Mn3Ni5Sn4 (P-3m1) was studied in r²SCAN, where its magnetic moment per formula unit equals 0.00 μB.

Cu3NiO6 (R-3) was studied in r²SCAN+U, where its total magnetic moment equals 0.00 μB/formula unit.

MnPSe4 (C2/m) was studied in HSE12s, where its magnetic moment per formula unit equals 2.71 μB.

Within r²SCAN, HfMnNiRh (F-43m) (remark: another spin order may be lower) is found to have a total magnetic moment per formula unit of 4.94 μB.

MgPaPuO6 (P-31c) was studied in r²SCAN+U, where its net moment equals 3.00 μB/formula unit.

Within r²SCAN, Zr4Fe7Si (P-3m1) is found to have a total magnetic moment of 12.1 μB per formula unit.

Within r²SCAN, Ca17CuFMo6O35 (P1) is found to have a magnetic moment of 0.00 μB per formula unit.

Cr2GaO6Sc (R3) was studied in r²SCAN+U, where its magnetic moment per formula unit equals 6.0 μB.

CoFe2MnPt8 (Pmm2) was studied in WC (remark: another spin order may be lower), where its net magnetic moment equals 14.52 μB/formula unit.

CaNiSc (Cmcm) was studied in r²SCAN, where its magnetic moment equals 0.00 μB per formula unit.

Within r²SCAN+U, F6GaIn (R-3) is found to have a total spin moment of 0.00 μB per formula unit.

H2O2V (P-3m1) was studied in r²SCAN, where its net moment per formula unit equals 0.00 μB.

AlTiV (I4mm) was studied in TM (remark: another spin order may be lower), where its total spin moment per formula unit equals 1.07 μB.

Within r²SCAN+rVV10, O8PbTi3 (P-42_1m) is found to have a total spin moment of 0.00 μB/formula unit.

Within rev-vdW-DF2, PuZn2 (P6/mmm) (remark: another spin order may be lower) is found to have a net magnetisation per formula unit of 5.34 μB.

IrMgO6Sr3 (R-3c) was studied in r²SCAN (remark: the magnetic order is undecided), where its total magnetic moment equals 1.00 μB/formula unit.

Ga2Y (P6/mmm) was studied in r²SCAN, where its magnetic moment equals 0.00 μB/formula unit.

AlCo2Ni2 (C2/m) was studied in PBEsol+SOC (remark: another spin order may be lower), where its total spin moment per formula unit equals 3.17 μB.

Within DD-RSH-CAM, Al2MnS2Se2 (P1) (remark: another spin order may be lower) is found to have a net magnetic moment of 5.00 μB per formula unit.

Within r²SCAN, Fe7Sn8 (P2/m) is found to have a net magnetisation per formula unit of 16.91 μB.

MnPt4Pd3 (I4/mmm) was studied in r²SCAN+SOC, where its total spin moment equals 5.36 μB/formula unit.

Within GGA-PBE, MnCo2ZnF8 (Pm) (remark: another spin order may be lower) is found to have a total magnetic moment per formula unit of 11.00 μB.

Within r²SCAN+rVV10, AgMoS4Ta (Cmcm) is found to have a magnetic moment of 0.00 μB per formula unit.

TiV4C (I4/mmm) was studied in r²SCAN, where its total magnetic moment equals 0.00 μB/formula unit.